Calculated properties

Crystal; Symmetry; Theory; Mean energy for a set of vacant lattice sites [eV]
rocksalt praseodymium bismuthide; -; r2SCAN+rVV10; 2.95
Nb3MoCo2Ni2Si4; Pm; r2SCAN; 1.97
TiPt2; Immm; r2SCAN; 1.70
LaFe3Al2; Cmmm; r2SCAN; 1.79